DFT results

SrIr2Si2 [I4/mmm] was studied in r²SCAN+rVV10, where its unit cell volume equals 176.0 Å³ and its number of atoms in the cell equals 10.
TiCoNiAl [P4222] was studied in PET-OMat-S (machine-learned potential), where its unit cell volume equals 202.9 Å³ and its number of atoms in the cell equals 16.
Cu2MnPtS4 [I-42m] was studied in DFT-PBEsol, where its unit cell volume equals 275.9 Å³, its number of atoms in the cell equals 16 and its volume per atom equals 17.24 Å³.
tetragonal ZrAl3 was studied in EAM (force field), where its cell volume equals 295.5 Å³ and its number of atoms in the cell equals 16.
Within DFT-r2SCAN, Sr2CaAu4Al3 [P-4m2] is found to have a volume of the conventional unit cell (Z = 1) of 232.3 Å³.
Ag8Sn [I4/mmm] was studied in vdW-DF2, where its cell volume equals 380.2 Å³ and its number of atoms in the cell equals 18.
Sb3Al3PAs5 [P3m1] was studied in DFT-PBE, where its cell volume (Z = 1) equals 346.4 Å³.
KCdI2Br [P4/mmm] was studied in SCAN+rVV10, where its volume of the conventional unit cell (5 atoms) equals 189.6 Å³.